Formula, Symmetry, System, Method, Remark, Result
cubic perovskite strontium metasilicate, -, "point defect v_Si, in the growth that favours it most", r²SCAN with HSE06 band edges, -, E_form at the VBM (q = +3) 3.93 eV; E_form at the VBM (q = 0) 5.19 eV; E_form at the VBM (q = -3) 8.54 eV
Ruddlesden-Popper Sr2HfO4, I4/mmm, "point defect v_O, site 4e at 0 0 0.16, in the growth that favours it most", r²SCAN with HSE06 band edges, "further charges may be stable; The perfect crystal gains by a distortion that a defect or a carrier set off in another calculation, so it is probably unstable at 0 K, and these numbers are for the undistorted form", E_form at the VBM (q = +2) -6.93 eV; E_form at the VBM (q = +1) -3.67 eV; E_form at the VBM (q = 0) 0.40 eV
chalcopyrite CdSiSb2, -, "point defect O_Sb, in the growth that favours it most", r²SCAN+rVV10 with HSE06 band edges, -, E_form at the VBM (q = +1) 2.42 eV; E_form at the VBM (q = -1) 2.99 eV; E_form at the VBM (q = -2) 4.03 eV; E_form at the VBM (q = -3) 4.67 eV
GeAsSe, C2/m, "point defect H_i, in the growth that favours it most", r²SCAN+rVV10 with HSE06 band edges, further charges may be stable, E_form at the VBM (q = +1) 0.81 eV; E_form at the VBM (q = 0) 1.78 eV; E_form at the VBM (q = -1) 2.69 eV
Ba3SnP3, P21/c, "point defect Si_P, site 4e at 0.34 0.03 0.08, in the growth that favours it most", r²SCAN+rVV10 with HSE06 band edges, further charges may be stable, E_form at the VBM (q = -1) 2.59 eV
cubic lanthanum(III) oxide, -, "point defect Hf_La, site 8a at 0 0 0, in the growth that favours it most", r²SCAN with HSE06 band edges, further charges may be stable, E_form at the VBM (q = +1) -3.52 eV; E_form at the VBM (q = -1) 6.55 eV
CaGe4O9, C2, "point defect O_i, in the growth that favours it most", r²SCAN with HSE06 band edges, -, E_form at the VBM (q = +2) 0.26 eV; E_form at the VBM (q = +1) 0.61 eV; E_form at the VBM (q = 0) 2.72 eV; E_form at the VBM (q = -1) 5.68 eV; E_form at the VBM (q = -2) 7.83 eV
ZnMoTeO6, P21212, "Al on Zn's site, in the growth that favours it most", r²SCAN+rVV10 with HSE06 band edges, further charges may be stable, E_form at the VBM (q = +1) -1.94 eV; E_form at the VBM (q = 0) 1.26 eV
lanthanum diarsenide, Cc, "point defect v_La, site 4a at 0.39 0.2 0.21, in the growth that favours it most", r²SCAN with HSE06 band edges, -, E_form at the VBM (q = -3) 3.80 eV
Cs2Te3, Cmc21, "point defect O_Te, site 8b at 0.25 0.33 0.85, in the growth that favours it most", r²SCAN+rVV10 with HSE06 band edges, -, E_form at the VBM (q = 0) 1.14 eV; E_form at the VBM (q = -1) 2.59 eV; E_form at the VBM (q = -2) 3.55 eV
YBO2Se, Cmc21, "point defect v_Se, in the growth that favours it most", r²SCAN with HSE06 band edges, further charges may be stable, E_form at the VBM (q = +2) 0.16 eV; E_form at the VBM (q = +1) 1.70 eV; E_form at the VBM (q = 0) 4.17 eV
Zn4Se3S, P-43m, "point defect F_Se, in the growth that favours it most", r²SCAN with HSE06 band edges, -, E_form at the VBM (q = +1) -0.25 eV; E_form at the VBM (q = -1) 3.77 eV
Cu2CdSiTe2S2, Fmm2, "F on S's site, in the growth that favours it most", r²SCAN with HSE06 band edges, -, E_form at the VBM (q = +1) 0.62 eV; E_form at the VBM (q = 0) 1.77 eV; E_form at the VBM (q = -1) 3.40 eV
Y(CN2)F, P21/m, "point defect Y_i, in equilibrium with the phases into which the crystal would decompose", r²SCAN with HSE06 band edges, -, E_form at the VBM (q = +3) -3.02 eV; E_form at the VBM (q = +2) -0.20 eV; E_form at the VBM (q = +1) 1.99 eV; E_form at the VBM (q = 0) 5.44 eV
Al4SiO8, C2/m, "point defect Co_Al, site 4i at 0.24 0 0.64, in the growth that favours it most", r²SCAN with HSE06 band edges, -, E_form at the VBM (q = -1) 3.93 eV; E_form at the VBM (q = -2) 10.43 eV
hexagonal perovskite barium nickelate, -, "point defect N_O, in the growth that favours it most", r²SCAN with HSE06 band edges, -, E_form at the VBM (q = +1) 2.09 eV; E_form at the VBM (q = 0) 3.31 eV; E_form at the VBM (q = -1) 5.87 eV
BiIn3Te6, P21/m, "point defect F_Te, site 2e at 0.21 0.25 0.57, in the growth that favours it most", r²SCAN+rVV10 with HSE06 band edges, further charges may be stable, E_form at the VBM (q = +1) 0.76 eV; E_form at the VBM (q = -1) 1.21 eV
Y4GeO8, Pnma, "Ce on Y's site, site 4c at 0.02 0.25 0.03, in the growth that favours it most", r²SCAN with HSE06 band edges, -, E_form at the VBM (q = +1) -2.57 eV; E_form at the VBM (q = 0) 0.86 eV; E_form at the VBM (q = -2) 8.82 eV; E_form at the VBM (q = -3) 11.84 eV
Sr3GeO5, P4/ncc, "point defect H_i, in the growth that favours it most", r²SCAN with HSE06 band edges, -, E_form at the VBM (q = +1) -2.10 eV; E_form at the VBM (q = -1) 4.97 eV
MgZn2Te3, Cc, "F on Te's site, site 4a at 0.37 0.41 0.11, in the growth that favours it most", r²SCAN+rVV10 with HSE06 band edges, -, E_form at the VBM (q = +1) 0.57 eV; E_form at the VBM (q = 0) 2.53 eV; E_form at the VBM (q = -1) 3.57 eV; E_form at the VBM (q = -2) 6.40 eV; E_form at the VBM (q = -3) 9.04 eV
Zn4P6N12S, I-43m, "point defect N_Zn, in equilibrium with the phases into which the crystal would decompose", r²SCAN with HSE06 band edges, -, E_form at the VBM (q = +2) 4.57 eV; E_form at the VBM (q = +1) 5.74 eV; E_form at the VBM (q = 0) 7.47 eV; E_form at the VBM (q = -1) 9.45 eV
YZnAsO, P4/nmm, "point defect v_O, in the growth that favours it most", r²SCAN with HSE06 band edges, further charges may be stable, E_form at the VBM (q = +2) 0.69 eV; E_form at the VBM (q = +1) 1.02 eV; E_form at the VBM (q = 0) 2.12 eV
smithsonite (zinc carbonate), R-3c, "point defect O_i, in the growth that favours it most", r²SCAN with HSE06 band edges, -, E_form at the VBM (q = +2) 3.88 eV; E_form at the VBM (q = +1) 3.44 eV; E_form at the VBM (q = 0) 4.13 eV; E_form at the VBM (q = -1) 6.77 eV; E_form at the VBM (q = -2) 9.61 eV
zinc-blende GeSi, F-43m, "Pt on Ge's site, in the growth that favours it most", r²SCAN with HSE06 band edges, -, E_form at the VBM (q = +2) 1.60 eV; E_form at the VBM (q = +1) 1.21 eV; E_form at the VBM (q = 0) 1.29 eV; E_form at the VBM (q = -1) 2.04 eV; E_form at the VBM (q = -2) 3.11 eV
CdCN2, R-3m, "Y on Cd's site, in equilibrium with the phases into which the crystal would decompose", r²SCAN with HSE06 band edges, -, E_form at the VBM (q = +1) -1.51 eV; E_form at the VBM (q = -1) 4.78 eV
monoclinic arsenic(III) selenide, P21/c, "point defect Sn_As, site 4e at 0.37 0.2 0.76, in the growth that favours it most", r²SCAN+rVV10 with HSE06 band edges, -, E_form at the VBM (q = +1) 0.38 eV; E_form at the VBM (q = 0) 0.98 eV; E_form at the VBM (q = -1) 1.76 eV
Sr2ZnN2, I4/mmm, "point defect Mn_Zn, in the growth that favours it most", r²SCAN with HSE06 band edges, -, E_form at the VBM (q = -1) 2.17 eV
La3AgSiS7, P63, "point defect Ce_La, in the growth that favours it most", r²SCAN with HSE06 band edges, -, E_form at the VBM (q = +1) -0.78 eV; E_form at the VBM (q = 0) 0.02 eV; E_form at the VBM (q = -1) 3.03 eV
AgIr(SO4)2, C2/m, "Ag vacancy, in the growth that favours it most", r²SCAN with HSE06 band edges, further charges may be stable, E_form at the VBM (q = 0) 0.19 eV; E_form at the VBM (q = -1) 1.09 eV
triclinic silver dimolybdate, -, "point defect v_Mo, site 2i at 0.33 0.32 0.75, in equilibrium with the phases into which the crystal would decompose", r²SCAN with HSE06 band edges, further charges may be stable, E_form at the VBM (q = -6) 16.61 eV
BaSr2As2, P-3m1, "point defect O_As, in the growth that favours it most", r²SCAN+rVV10 with HSE06 band edges, -, E_form at the VBM (q = +1) 0.31 eV; E_form at the VBM (q = 0) 1.81 eV; E_form at the VBM (q = -1) 3.94 eV
scandium trifluoride, Pm-3m, "point defect O_F, in the growth that favours it most", r²SCAN with HSE06 band edges, -, E_form at the VBM (q = 0) 2.10 eV; E_form at the VBM (q = -1) 6.25 eV